Calculated properties

formula  symmetry  case  experiment  theory  remark  result
TaN  P-62m  +1.6% isotropic strain within the (0001) plane  -  PET-OMat-S (machine-learned potential)  -  lowest optical phonon at the zone centre (negative if imaginary) 151.9 cm⁻¹
PN4H8I  P4/nbm  -  -  r²SCAN+rVV10  -  hole mass (in the ab plane) 8.8 m_e; hole mass (along c) 0.64 m_e
IrCo5Sc2B4  Cmmm  -  -  HSE06  -  density of states within about 0.4 eV of the Fermi level 0.217 states/eV per atom; shear modulus (Hill average) 154.5 GPa; Young's modulus (Hill average) 383.6 GPa; highest zone-centre vibration of the computed cell 816.3 cm⁻¹; Poisson's ratio (Hill average) 0.241; longitudinal speed of sound in a polycrystal 7.427 km/s
Rb2VO8P2  Pnma  -  -  r²SCAN+U shifted to the HSE06 gap  -  refractive index at 589 nm (along a) 1.66; refractive index at 589 nm (along b) 1.56; refractive index at 589 nm (along c) 1.59
AlCoGe  P4/nmm  -  -  r2SCAN  -  net moment 0.00 μB/atom
Mg3Se2S  Cc  point defect Tm_Mg, site 4a: 0 0.08 0  -  r²SCAN+rVV10 with HSE06 band edges  further charges may be stable  zero phonon line (hole capture at charge 0) 3.28 eV; relaxation energy (hole capture at charge 0) 0.85 eV; mean phonon energy (hole capture at charge 0) 26 meV; lower bound on the Huang Rhys factor (hole capture at charge 0) 32.2; classical barrier to nonradiative capture (hole capture at charge 0) 1.72 eV; emission peak if radiative (hole capture at charge 0) 2.42 eV
trigonal SrMg2As2(0001) contacted by C11b TaNi2(110)  -  -  -  r²SCAN+rVV10 with HSE06 band edges  this method failed a lab check: a barrier's change between two metals on one substrate  electron barrier 0.867 eV; hole barrier 0.992 eV
CsCl-type TlBr  Pm-3m  -  Debye temperature = 114.5 K (CsCl type, single crystal, 300 K, from elastic constants, Hill average of single-crystal constants, ultrasonic pulse)  HSE06  -  Debye temperature 110 K
Al4Cu2Rh  Cmmm  -  -  PBEsol  -  energy of formation -0.50 eV/atom
CoSb2O4  P42/m  -  -  r²SCAN+U  -  mean electron mass 1.20 m_e
Ca3InN  Pm-3m  -  -  r2SCAN  -  wavelength (dip in reflectance) 470 nm; reflectance (dip in reflectance) 15 %
AlGa2MnS6  C2/c  -  -  r2SCAN  -  mean Bader basin volume (Mn) 10.3 Å³; mean Bader basin volume (Ga) 12.4 Å³; mean Bader basin volume (Al) 4.6 Å³; mean Bader basin volume (S) 25.3 Å³
cubic LuRh2(100)/rhombohedral Bi4Se3(0001) junction  -  -  -  r²SCAN+rVV10  -  work of separation 2.16 J/m²; shortest distance across 2.52 Å; contact potential -1.58 eV
Pd5Ru  P-62m  [11-20] axis strained uniaxially by -1.5%  -  MACE-MPA-0 (machine-learned potential)  -  energy relative to the unstrained cell 1.579 meV/atom; uniaxial stress, positive in tension -2.232 GPa
Ca4C3S  R3m  -  -  r²SCAN+rVV10  -  volume 21.3 Å³/atom
InAg2NaCl6  R3  -4.5% biaxial (0001) strain at constant perpendicular cell length  -  r2SCAN  without LO-TO splitting  top optical phonon 302 cm-1
InPt2SrSb  P21/m  -  -  r2SCAN  -  electrons per atom (filled shells, Pt 5d) 9.2; band centre from the Fermi level (filled shells, Pt 5d) -3.34 eV; electrons per atom (filled shells, In 5s) 1.3; band centre from the Fermi level (filled shells, In 5s) -5.74 eV; electrons per atom (filled shells, In 5p) 2.2; band centre from the Fermi level (filled shells, In 5p) -3.03 eV
Sc2SSeTe  Pm  -  -  LDA  doubtful: the gap is so narrow that the bands may be inverted  hole mass (harmonic mean over directions) 0.305 m_e
InYBa2O5  Cmc21  -  -  r2SCAN  -  mean electron mass 0.43 m_e
BaTa2F11  Ibam  -  -  r2SCAN  -  quadrupole coupling size (Ta) 2057 MHz; highest NQR line (Ta) 412 MHz
In4PdNi  I4/mcm  -  -  r2SCAN  -  colour CIELAB (L*) 80; colour CIELAB (a*) 2; colour CIELAB (b*) -5; colour CIELAB (C*) 5
BiTiS2  R-3m  -  -  r2SCAN  -  energy of formation -1.09 eV/atom
In4MgSr5  P4/mmm  -  -  r2SCAN  -  interband ε2 (0.5 eV) 44; interband ε2 (0.75 eV) 33; interband ε2 (1 eV) 16; interband ε2 (1.25 eV) 17; interband ε2 (1.5 eV) 15; interband ε2 (2 eV) 11
hexagonal TiB2(10-11)/tetragonal CdSnP2(110) junction  -  -  -  r²SCAN+rVV10  -  shortest distance across 1.92 Å; interface dipole 0.06 eV